{"compound": "WCl6 (tungsten(VI) chloride)", "space_group": "R-3", "system": "at the r2SCAN+rVV10 geometry", "method": "RPA", "cohesion energy [eV atom⁻¹]": 3.09}
{"compound": "powellite (calcium molybdenum oxide)", "system": "geometry: r2SCAN", "method": "RPA", "cohesion energy [eV atom⁻¹]": 5.58}
{"compound": "BaZnF4", "space_group": "Cmc21", "method": "r²SCAN", "cohesion energy [eV atom⁻¹]": 4.58}
{"compound": "L12 Mn3Ir", "space_group": "Pm-3m", "method": "r²SCAN", "cohesion energy [eV atom⁻¹]": 4.56}